DFT results

When C16H15ClN4O2 (space group P-1, no. 2) is calculated with r²SCAN+rVV10, the formation energy relative to the convex hull is 222 meV/atom, the cohesive energy of the solid is 5.01 eV per atom and the ρ_calc is 1.54 g/cm^3.

When CuHg2BS4 (space group I-4) is calculated with an optimally tuned hybrid with spin-orbit coupling, the theoretical bandgap energy is 1.31 eV.

We ran r2SCAN meta-GGA on the AlN(000-1)/Ni3Sn4 interface and found that its interface energy per unit area is 2.05 J/m2.

We ran r2SCAN meta-GGA on YScCSe (space group P-6m2) and found that its shortest Sc–C bond length is 2.42 Å, its shortest Y–C bond length is 2.49 Å, its shortest Sc–Se bond length is 2.79 Å and its shortest Y–Se bond length is 2.91 Å.

We ran SCAN+rVV10 on monoclinic SiAs (space group C2/m) (at 6 GPa) and found that its volume is 19.7 Å^3/atom.

When a vacant Se site (Va_Se) in W2MoSe6 (space group P-6m2, no. 187) (Wyckoff site 2h, x = 1/3, y = 2/3, z = 0.41, optimal growth conditions for forming this defect) is calculated with r²SCAN+rVV10 with HSE06 band edges (remark: further charges may be stable), the defect formation energy at mid-gap is 2.21 eV.

We ran r²SCAN+U on Ba2NiTeO6 (space group Fm-3m, no. 225) and found that its total magnetic moment per atom is 0.00 μB per atom.

We ran r²SCAN + SOC on ScFe4P2 (space group P42/mnm, no. 136) and found that its magnetocrystalline anisotropy coefficient is 0.74 MJ/m³, its E_MCA is 0.10 meV per magnetic atom, its anisotropy field is 1.5 T, its hardness parameter κ is 0.76, its theoretical (BH)_max is 318 kJ/m³ and its spin magnetization is 1.26 T.